intermetallic BaPtIn$_{2}$ (No. 63) by r²SCAN -> unit cell volume 433.8 Å³, number of formula units Z 4
orthorhombic iodine by r2SCAN+rVV10 -> cell volume V (8 atoms) 325.4 Å³, volume per atom 40.67 Å³
Hf2TaNbGe2 (Immm) by SevenNet-l3i5 (machine-learned potential) -> cell volume V 219.6 Å³, number of atoms in the cell 12
tantalum niobium sulfide Ta$_{5}$NbS$_{4}$ (No. 65) by r2SCAN+D3(BJ) -> unit cell volume 343.1 Å³, number of formula units Z 2
intermetallic Ta$_{5}$WCo$_{4}$ (No. 123) by HISS -> conventional cell volume 144.4 Å³, number of formula units Z 1
scandium tin carbide Sc$_{6}$Sn$_{2}$C (No. 225) by r²SCAN -> volume of the conventional unit cell (36 atoms) 744.5 Å³
rock-salt SnTe (Fm-3m) by r2SCAN+rVV10 -> volume of the conventional unit cell 253.6 Å³, number of atoms in the cell 8
NiCuSeTe (No. 160) by MACE-MPA-0 (machine-learned potential) -> conventional cell volume (hexagonal axes, 12 atoms) 216.9 Å³
scandium indium aluminum oxide ScIn$_{2}$AlO$_{6}$ (No. 8) by DFT-LDA -> unit cell volume 228.1 Å³, number of atoms in the cell 20, volume per atom 11.40 Å³
intermetallic Ag$_{3}$Cd (No. 194) by GGA-PBEsol -> volume of the conventional unit cell (Z = 2) 138.5 Å³
InGa2AlSb4 (Pmm2) by GGA-PBEsol -> cell volume V 241.0 Å³, number of formula units Z 1
intermetallic BaPtInSn$_{2}$ (No. 44) by r²SCAN -> unit cell volume 271.0 Å³, number of atoms in the cell 10